DFT results

At the DFT-PBEsol level, InGaScP3 in P63mc, No. 186 shows a stiffness matrix element C13 of 48.78 GPa, a stiffness matrix element C33 of 123.7 GPa, a stiffness matrix element C44 of 9.29 GPa, a Poisson's ratio (Voigt–Reuss–Hill average) of 0.377, a polycrystalline longitudinal sound velocity of 5.004 km s⁻¹ and an aggregate shear-wave velocity VS of 2.220 km s⁻¹.
According to r2SCAN with HSE06 band edges, a Ti dopant on a Ta site in Ta2Pt3Se8 in Pbam, No. 55 (in the growth limit that most favours this defect) has an E_form at the VBM (q = 0) of 0.80 eV and an E_form at the VBM (q = -1) of 0.93 eV.
According to DFT-r2SCAN, SrCa2Sn9 in P4/mmm, No. 123 has a free-carrier plasma frequency of 4.55 eV, an rms electron group velocity at EF of 9.02 ×10⁵ m/s, an interconnect figure of merit ρλ of 23.2 ×10⁻¹⁶ Ω m², a lowest plasma frequency ωp of 4.54 eV, a largest principal plasma frequency of 4.57 eV and a figure of merit ρλ along the optimal transport axis of 23.1 ×10⁻¹⁶ Ω m².
According to DFT-r2SCAN, TiIrCuIn in F-43m (+0.8% biaxial strain in the (111) plane) has a calculated E_gap of 0.0 eV.
At the DFT-r2SCAN level, an O dopant on a N site next to a missing B atom in boron nitride in F-43m, No. 216 (remark: v_B(-3) may not be converged) shows an association energy (> 0 is attractive) for O_N^{+1} + v_B^{-3} → (O_N–v_B)^{-2} of 4.02 eV.
At the DFT-HSE06 level, Ba3Te2O9 in P63/mmc, No. 194 shows a calculated E_gap of 4.5 eV.
At the DFT-r2SCAN level, V3W5 in Im-3m, No. 229 (biaxially strained by +0.75% in the (110) plane) (remark: without LO-TO splitting) shows a highest optical phonon frequency at Γ of 302 cm⁻¹.
At the DFT-r2SCAN level, AgNb2F11 in Ibam, No. 72 shows a hole mass parallel to the c-axis of 13 m_0 and an effective hole mass parallel to b of 35 m_0.
At the r2SCAN+U shifted to the HSE06 gap level, Ni2Pd3O8 in C2/m, No. 12 shows a calculated absorption onset relative to the band gap of 0.10 eV, a threshold energy for direct absorption of 10 per micrometer of 2.98 eV, a coefficient of direct absorption for 589 nm light of 0.00 per μm and a η_max of an ideal 0.5 μm thick solar cell (direct transitions only) of 11.2 %.
At the DFT-r2SCAN level, Ba9Ge4O in I4/m shows an average volume per atom of 36 Å3/atom.
According to DFT-PBEsol, Li3WO3F3 in R3 has a θD from elastic constants of 401.4 K.
At the DFT-r2SCAN level, NdNiSb2 in P4/nmm, No. 129 shows a crystallographic density Dx of 7.85 g/cc, an E_compound − E_competing phases of 45 meV atom⁻¹ and an electronic density of states at the Fermi level N(EF) of 0.59 per eV per atom.
At the DFT-r2SCAN level, YZnAl2 in Cmcm, No. 63 shows a wavelength of the dip in reflectivity of 550 nm and a R at the reflectance dip of 52 %.
At the DFT-r2SCAN level, hcp osmium shows a free-carrier plasma frequency of 8.59 eV, an rms electron group velocity at EF of 8.27 ×10⁵ m/s, an interconnect figure of merit ρλ of 5.60 ×10⁻¹⁶ Ω m², a lowest plasma frequency ωp of 8.10 eV, a largest principal plasma frequency of 9.48 eV and a figure of merit ρλ along the optimal transport axis of 4.39 ×10⁻¹⁶ Ω m².
According to DFT-r2SCAN, Y2Fe2Si2B in C2/m, No. 12 has a 2p orbital population per B atom (occupied states) of 2.5 and a B 2p-band center vs. EF (occupied states) of -2.61 eV.
At the DFT (LDA) level, Hf2NbGe2 in P4/mbm, No. 127 shows a calculated E_gap of 0.0 eV.
At the DFT-r2SCAN level, CsPt(HF2)F4 in C2, No. 5 shows an average volume per atom of 17 Å3/atom.
At the MACE-MPA-0 (machine-learned potential) level, Ti2Pt2GeSi in R3m, No. 160 (biaxially strained by -1% in the (0001) plane) shows an average volume per atom of 17 Å3/atom.
According to DFT-HSE06, Ir2SnSb4Te in Pnnm, No. 58 has a bulk modulus K at the HSE06 level of 109 GPa, a modulus of rigidity from HSE06 of 68 GPa and a modulus of elasticity (HSE06) of 169 GPa.
According to r2SCAN+rVV10, Ca6Bi2AsP in P21/c, No. 14 has a G of 21.0 GPa, a tensile modulus of 53.7 GPa, a Poisson's ratio ν of 0.28, a crystallographic density Dx of 4.01 g/cc, a bulk modulus under hydrostatic loading of 39.9 GPa and a universal anisotropy index (5G_V/GR + KV/KR − 6) of 0.18.
At the r2SCAN+rVV10 level, C8H8ClIO in P21/c, No. 14 shows an average volume per atom of 11 Å3/atom.
At the PET-OMat-S (machine-learned potential) level, Y3PdAg2 in P4/mmm, No. 123 shows a ΔHf of -0.5 eV/atom.
According to r2SCAN+rVV10, dilithium naphthalenedicarboxylate in P21/c, No. 14 has a bulk modulus of 34 GPa.
At the DFT-HSE06 level, EuY17Ga5SiO36 in Cm, No. 8 shows a calculated E_gap of 1.3 eV.
At the DFT-r2SCAN level, Y2RhSi3 in P6/mmm, No. 191 shows a minimum Rh–Si interatomic distance of 2.34 Å and a minimum Y–Si interatomic distance of 3.09 Å.
At the r2SCAN+U level, Li3MnSiO4(CO3) in P21/m, No. 11 shows an average on-site plus induced spin moment μs per Mn of 4 μ_B.
At the DFT-PBEsol level, Cs2GaCl5 in I4mm, No. 107 shows a min. optical phonon freq. at Γ (imag. as negative) of 35.94 cm⁻¹, a mean high-frequency relative permittivity of 2.689, a long-wavelength refractive index n∞ averaged over polarisation directions of 1.640 and a linear birefringence (e-ray index minus o-ray index) of -0.040.
At the DFT-r2SCAN level, Sc6PS4 in Cmcm shows a principal component of the electric field gradient at the phosphorus site of 4.10 ×10²¹ V/m² and an electric field gradient asymmetry η at the phosphorus nucleus of 0.56.
At the DFT-r2SCAN level, Mo4Co2C in Fd-3m shows a principal component of the electric field gradient at the cobalt site of -0.79 ×10²¹ V/m², an electric field gradient asymmetry η at the cobalt nucleus of 0.00, an absolute value of the nuclear quadrupole coupling constant of cobalt of 8.05 MHz, a highest Co NQR frequency of 1.73 MHz, a principal component of the electric field gradient at the carbon site of -0.09 ×10²¹ V/m² and an electric field gradient asymmetry η at the carbon nucleus of 0.00.
At the DFT-r2SCAN level, ScNi6B4 in I-42m, No. 121 shows an ε″ (interband, 0.5 eV) of 84, an ε″ (interband, 0.75 eV) of 62, an ε″ (interband, 1 eV) of 47, an ε″ (interband, 1.25 eV) of 42, an ε″ (interband, 1.5 eV) of 32 and an ε″ (interband, 2 eV) of 19.
According to DFT-r2SCAN, Ni15Al4Sn in P4/mmm, No. 123 has a logarithmic volume derivative of the magnetic moment of 1.10 and a bulk modulus under hydrostatic loading of 198 GPa.
According to DFT-r2SCAN, WRe3Be8 in P3m1, No. 156 has a reflectance at a wavelength of 450 nm of 51 %, a reflectance at a wavelength of 550 nm of 58 %, a reflectance at a wavelength of 633 nm of 55 % and a reflectance at a wavelength of 650 nm of 55 %.